Computed values

Q: What does r²SCAN give for a (11-20)-oriented surface of ZnAgZr (P63/mmc, hexagonal)?
A: The surface energy per unit area is 1.61 J/m^2.

Task: estimate the r²SCAN+rVV10 result for In2ScTmTe4 (P2/m, monoclinic).
Answer: Im ε_inter at ħω = 3 eV 16 and Im ε_inter at ħω = 5 eV 9.1

Task: estimate the r²SCAN result for a (100)-oriented surface of A15 W (3 W termination above W).
Answer: E_vac − EF 4.96 eV
When W (bcc, Im-3m) is measured, the work function is 4.52 eV (single crystal, (100) face).

Q: What does r²SCAN give for a (100)-oriented surface of Ga3PtSr (I4mm, tetragonal) (13.1 Å film)?
A: The computed band-gap energy is 0.00 eV.

Q: What does r²SCAN+rVV10 with HSE06 band edges give for a lithium dopant on a zinc site (LiZn) in ordered Mg0.5Zn0.5Te (P-4m2, tetragonal) (remark: further charges may be stable)?
A: The number of unpaired electrons per defect of charge 0 is 1 and the number of unpaired electrons per defect of charge -1 is 0.00.

Q: What does r²SCAN give for Ge in place of Si at the interface of TaSi2(10-10) on Si(001) (0.56×10¹⁴ per cm²) (remark: the contact is strongly strained; an idealized interface; this method failed its lab check)?
A: The interface segregation energy E_seg with respect to bulk Si is -0.06 eV and the ΔE_seg (TaSi2 bulk → interface) is -0.64 eV.

Q: What does r²SCAN give for X1-Nd2SiO5?
A: The single-axis rms displacement u_rms (Nd, 0 K) is 0.032 Å, the single-axis rms displacement u_rms (Si, 0 K) is 0.040 Å and the single-axis rms displacement u_rms (O, 0 K) is 0.057 Å.

Task: estimate the DD-r²SCANH result for CsHBr2 (I4/mcm, tetragonal) (+2.25% shear strain between [110] and [001]).
Answer: computed band-gap energy 7.34 eV